DFT results

Si(111)–PtSi interface by r²SCAN with HSE06 band edges (remark: this method failed its lab check) => electron barrier 0.65 eV, hole barrier 0.47 eV [experiment: PtSi on Si: Schottky barrier for electrons 0.85 eV (I-V and C-V), Schottky barrier for holes 0.25 eV ((001) face, laterally homogeneous, image-force corrected, I/V)]
Cd₂PbS₃ (space group P3̄m1) by PBEsol => mean electron effective mass 0.22 electron masses